DFT results

With LDA, we obtain for Ba2GaNbO6 (Fm-3m) (+3% biaxial strain in the (111) plane) an ε∞ (isotropic average) of 5.240, a n∞ (orientational average) of 2.289 and a birefringence (ne − no) of -0.025.

Calculations on ordered Mg₀.₅Cd₀.₂₅Zn₀.₂₅S (I4̄2m) with PBEsol yield an ε∞ (isotropic average) of 5.077, a n∞ (orientational average) of 2.253 and a birefringence (ne − no) of -0.038.

With LDA, we obtain for BeZnTe₂ (Pmn2₁) an ε∞ (isotropic average) of 8.258 and a n∞ (orientational average) of 2.874.

With r2SCAN, we obtain for ordered RbSbS₀.₅Te₁.₅ (P1) an ε∞ (isotropic average) of 6.400 and a n∞ (orientational average) of 2.530.

With PBEsol, we obtain for Cs₂MgI₃Br (Immm) an ε∞ (isotropic average) of 3.457 and a n∞ (orientational average) of 1.859.

With r2SCAN+D3(BJ), we obtain for Ag₃TeF (R3) (remark: doubtful) an ε∞ (isotropic average) of 8.415 and a n∞ (orientational average) of 2.901.

Calculations on Rb₂AcYS₄ (P2/m) with PBEsol yield an ε∞ (isotropic average) of 4.779 and a n∞ (orientational average) of 2.186.

With r2SCAN, we obtain for Mg3ZnSe4 (Amm2) an ε∞ (isotropic average) of 4.506 and a n∞ (orientational average) of 2.123.

Calculations on anti-Ruddlesden–Popper Ca₄Bi₂O (+1.5% shear deformation between [100] and [001]) with EV93 (remark: doubtful) yield an ε∞ (isotropic average) of 11.37 and a n∞ (orientational average) of 3.372.

With AM05, we obtain for Sr₂OPo (P4/nmm) an ε∞ (isotropic average) of 6.094, a n∞ (orientational average) of 2.469 and a birefringence (ne − no) of -0.165.

With PBEsol, we obtain for CsTe (Pbam) (remark: doubtful) an ε∞ (isotropic average) of 6.047 and a n∞ (orientational average) of 2.459.

With r2SCAN+D3(BJ)-ATM, we obtain for ordered AgCl₀.₇₅Br₀.₂₅ (Pm3̄m) an ε∞ (isotropic average) of 4.742, a n∞ (orientational average) of 2.178 and a birefringence (ne − no) of 0.000.